Simulation summary

Calculations on Mg3HgIr2Cu6 in R3m with DFT (r2SCAN) yield a conventional cell volume (hexagonal axes) of 526.5 Å³ and a number of atoms in the cell of 36.

With DFT (r2SCAN), we obtain for TlAsSe2 in No. 4 a conventional cell volume (Z = 4) of 487.2 Å³.

Calculations on U2Si in No. 12 with DFT (PBE) yield a conventional cell volume of 233.2 Å³, a number of formula units Z of 4 and a volume per atom of 19.43 Å³.

With PET-OMat-S (machine-learned potential), we obtain for HfZrVN3 in No. 156 a conventional cell volume (6 atoms) of 65.78 Å³ and a volume per atom of 10.96 Å³.

Calculations on Tl6Si2O7 in No. 148 with DFT (r2SCAN) yield a conventional cell volume (hexagonal axes) of 1035 Å³, a number of formula units Z of 3 and a volume per atom of 23.00 Å³.

With r2SCAN+rVV10, we obtain for Pd2Cd3 in No. 164 a conventional cell volume (5 atoms) of 96.46 Å³ and a volume per atom of 19.29 Å³.

With PET-OMAD-S (machine-learned potential), we obtain for Sr2LiPd4Sb3 in No. 115 a conventional cell volume of 218.6 Å³ and a number of formula units Z of 1.

With hybrid DFT (HSE06), we obtain for Y6Zn2AlIn3 in No. 107 a conventional cell volume of 595.2 Å³ and a number of formula units Z of 2.

Calculations on lead metaborate (PbB2O4) in No. 60 with DFT (r2SCAN) yield a conventional cell volume of 350.6 Å³ and a number of atoms in the cell of 28.

Calculations on Ca2AlCrO5 in No. 46 with DFT (r2SCAN) yield a conventional cell volume (Z = 4) of 422.6 Å³ and a volume per atom of 11.74 Å³.

With DFT (r2SCAN), we obtain for ThTc2Si2 in No. 139 a conventional cell volume (Z = 2) of 177.9 Å³ and a volume per atom of 17.79 Å³.

Calculations on HfNbV2N4 in No. 156 with DFT (r2SCAN) yield a conventional cell volume (Z = 1) of 78.72 Å³.

Calculations on Ni2RhSb2Te2 in No. 164 with DFT (r2SCAN) yield a conventional cell volume of 149.2 Å³ and a number of formula units Z of 1.

With DFT (PBEsol), we obtain for TbHO2 in P21/m a conventional cell volume (Z = 2) of 88.37 Å³ and a volume per atom of 11.05 Å³.

With optB88-vdW, we obtain for HgHBr in No. 1 a conventional cell volume (6 atoms) of 147.9 Å³.

With PET-MAD-S 1.6 (machine-learned potential), we obtain for cubic aluminum phosphide a conventional cell volume of 164.2 Å³ and a number of atoms in the cell of 8.

With hybrid DFT (HSE06), we obtain for strontium hexafluorotitanate (SrTiF6) in No. 225 a conventional cell volume (32 atoms) of 632.3 Å³ and a volume per atom of 19.76 Å³.

Calculations on ZrMo2NbN4 in No. 123 with SevenNet-0 (machine-learned potential) yield a conventional cell volume (Z = 1) of 87.28 Å³.

Calculations on MgCdF4 in No. 65 with DFT (LDA) yield a conventional cell volume of 152.0 Å³ and a number of formula units Z of 2.

Calculations on bismuth vanadate (BiVO4) in No. 5 with r2SCANh yield a conventional cell volume of 185.5 Å³ and a number of formula units Z of 2.

With r2SCAN+rVV10, we obtain for NaCdP in No. 129 a conventional cell volume (6 atoms) of 130.4 Å³ and a volume per atom of 21.74 Å³.

With SevenNet-l3i5 (machine-learned potential), we obtain for CoNi3Si8 in No. 65 a conventional cell volume of 315.7 Å³, a number of formula units Z of 2 and a volume per atom of 13.15 Å³.

Calculations on Cu2FeSn in No. 38 with DFT (PBE) yield a conventional cell volume of 230.0 Å³ and a number of atoms in the cell of 16.

With WC, we obtain for RbYS2 in No. 194 a conventional cell volume of 212.3 Å³ and a number of formula units Z of 2.